[DFT-PBE] MnCr3Te6 (space group R-3): total magnetic moment = 13.08 μB per formula unit
[r2SCAN+U] PbCo(SeO₃)₂ (space group Pna2₁, No. 33): magnetic moment = 0.00 μB per formula unit
[r2SCAN+rVV10] CsLiO₂ (cesium lithium oxide) (space group Cmme, No. 67): total magnetic moment per formula unit = 0.00 μB
[r2SCAN+rVV10] Zn₂GaO₃(NO₃) (space group P1̄, No. 2): net magnetic moment = 0.00 μB per formula unit
[optB86b-vdW] K3Cu3P2 (space group R-3m): net magnetic moment = 0.00 μB/formula unit
[r2SCANh] Zn₂SeS (space group P4̄m2, No. 115): total magnetic moment = 0.00 μB per formula unit
[DFT-HSE06] ilmenite NaSbO3 (space group R-3): net magnetic moment = 0.00 μB/formula unit
[DFT-r2SCAN] clinobarylite (BaBe₂Si₂O₇): net magnetic moment = 0.00 μB per formula unit
[DFT-r2SCAN] intermetallic Hf₂OsAl₃ (space group P6₃/mmc, No. 194) (remark: the magnetic order is undecided): magnetic moment = 0.29 μB per formula unit
[DFT-HSE06] Na₂ZrO₃ (sodium zirconate) (space group C2/c, No. 15): magnetic moment = 0.00 μB per formula unit
[r2SCAN+rVV10] W2As3TeSe3 (space group P312): magnetic moment per formula unit = 0.00 μB
[DFT-r2SCAN] CaFeIn (space group P4mm) (remark: the magnetic order is undecided): net magnetic moment = 2.85 μB/formula unit
[r2SCAN+U] PbFe₂TeO₆ (space group Cmc2₁, No. 36): total magnetic moment = 0.00 μB/formula unit
[r2SCAN+U] CaNiP₂O₇ (space group P1̄, No. 2): magnetic moment = 0.00 μB per formula unit
[DFT-r2SCAN] NdTh₂N₃ (neodymium thorium nitride) (space group Fddd, No. 70) (remark: 4f moments left out): net magnetic moment = 0.00 μB per formula unit
[r2SCAN+rVV10] MgGeTeO₆ (space group P4₂nm, No. 102): magnetic moment = 0.00 μB per formula unit